Computed values

- B5As3Sb2 in C2, (100)-oriented surface, 3.9 Å film: r2SCAN (remark: doubtful) workfunction 4.76 eV
- Ti5SiSb2 in I4/mcm, (101)-oriented surface: r2SCAN workfunction 3.81 eV
- Mo5SiB2 T2 phase, (101)-oriented surface, top layer a half-occupied layer of Mo, then B: r2SCAN workfunction 4.28 eV
- TmIr3B2 in P6/mmm, (10-10)-oriented surface, top layer B, then 2 Ir: r2SCAN workfunction 5.31 eV
- Sc2ZrAl6 in P6/mmm, (10-10) surface, 13.3 Å film: SG4 workfunction 4.23 eV
- Y5AlTe4 in I4/m, (110) surface, ending in Te over Y and Te: r²SCAN+rVV10 workfunction 3.04 eV
- Cu2ZnSnTeSe3 in Cm, (110)-oriented surface, top layer Te, then Zn: r²SCAN+rVV10 workfunction 5.61 eV
- CaSc3Rh4 in R-3m, (01-12)-oriented surface, top layer CaSc, then 2 Rh: r2SCAN workfunction 2.62 eV
- Fe6AlSi in P4/mmm, (112) surface, ending in Fe6AlSi over Fe6AlSi: r2SCAN workfunction 4.77 eV
- KCu4As2 in R-3m, (0001)-oriented surface, top layer a half-occupied layer of K, then As: r2SCAN workfunction 1.32 eV
- Pd2Cu11Zn7 in P4/mmm, (113) surface: r2SCAN workfunction 4.61 eV
- Ca9Sn3N2 in P-3m1, (10-10)-oriented surface, top layer a half-occupied layer of CaSn, then 2 Ca: r2SCAN workfunction 3.29 eV
- LiYCu2P2 in P-3m1, (01-11)-oriented surface, top layer Li, then Cu: r2SCAN workfunction 2.21 eV
- TaMnFeAl in F-43m, (100)-oriented surface, top layer TaAl, then MnFe: r2SCAN workfunction 3.97 eV
- Ba2LuO4 in I4/mmm, (101)-oriented surface, top layer O, then Ba: r2SCAN workfunction 4.62 eV
- NiGa4N5 in P-4m2, (001)-oriented surface: r2SCAN workfunction 5.00 eV
- Yb4Mg3H14 in P-62m, (20-21)-oriented surface, top layer 3 H (out of 5 H), then H: r2SCAN workfunction 2.73 eV
- Pt2Ni5Ga2 in C2/m, (001) surface, 11.0 Å film: OFR2 workfunction 5.00 eV
- Ti3ON in C2/m, (11-1)-oriented surface: r2SCAN workfunction 3.45 eV
- ScFe6Ga6 in Immm, (011) surface, ending in Ga over Ga and Fe: r2SCAN workfunction 4.62 eV
- ZnMnCrS4 in Imma, (001) surface, ending in Zn over Cr2S4: r2SCAN workfunction 5.51 eV
- Ti5Mn4Cu in P4/mmm, (110)-oriented surface, 8.4 Å film: r2SCAN (remark: doubtful) workfunction 4.28 eV
- Ta4MoVC6 in C2/m, (110)-oriented surface, 8.8 Å film: PBEsol workfunction 3.86 eV
- Y6GaBi2 in P-62m, (10-10) surface, ending in Y over Bi: r²SCAN+rVV10 workfunction 3.30 eV